rVV10 predicts that orthorhombic NiAgC<sub>4</sub>N<sub>4</sub> in Cmcm, #63 has a volume of the unit cell of 662.3 Å³ and a number of formula units Z of 4.
MACE-MPA-0 (machine-learned potential) gives hexagonal Ru<sub>5</sub>Pt<sub>3</sub> in P-6m2, #187 a unit cell volume of 116.5 Å³ and a number of formula units Z of 1.
r²SCAN predicts that orthorhombic AuIn<sub>3</sub> in Pmmn, #59 has a cell volume (Z = 2) of 189.0 Å³.
r²SCAN+U gives magnesium manganese orthosilicate olivine a unit-cell volume (Z = 4) of 309.7 Å³.
LDA predicts that monoclinic C<sub>34</sub>H<sub>24</sub>Te<sub>2</sub> in C2/c, #15 has a cell volume V (240 atoms) of 2286 Å³ and a volume per atom of 9.525 Å³.
GGA-PBE gives Fe2B in Pnnm a cell volume (6 atoms) of 60.18 Å³ and a volume per atom of 10.03 Å³.
MACE-MPA-0 (machine-learned potential) gives tetragonal AgCuAuI<sub>4</sub> in I-4, #82 a volume of the unit cell of 502.0 Å³ and a number of formula units Z of 2.
EAM (force field) predicts that CoFe in R-3m has a unit cell volume (hexagonal axes, Z = 3) of 67.76 Å³ and a volume per atom of 11.29 Å³.
r²SCAN gives orthorhombic Y<sub>3</sub>Cu in Pnma, #62 a volume of the unit cell of 442.1 Å³ and a number of atoms in the cell of 16.
rev-vdW-DF2 gives monoclinic ZrSn<sub>3</sub>Te<sub>8</sub> in P2/m, #10 a unit-cell volume (Z = 1) of 379.5 Å³.
GGA-PBE gives cubic YNi<sub>4</sub>In in F-43m, #216 a unit cell volume (24 atoms) of 352.3 Å³.
GGA-PBE predicts that orthorhombic RuTeSe in Pmn2<sub>1</sub>, #31 has a unit-cell volume (6 atoms) of 130.0 Å³ and a volume per atom of 21.66 Å³.